First-principles data

Formula  Space group  System  Theory  Longest As–neighbour distance in the first coordination sphere [Å]  Average lateral strain [%]
InGaB4As6  Cm  -2% uniaxial strain along [001]  HSE06  2.159  0.452